DFT results

## YNi2Al3 in P6/mmm, (10-10) surface, ending in 2 Al over Ni
r2SCAN results
vacuum work function: 4.59 eV